{"compound": "CaBi2O4", "space_group": "C2/m", "method": "r2SCAN+rVV10", "cell volume (14 atoms) [Å³]": 236.6}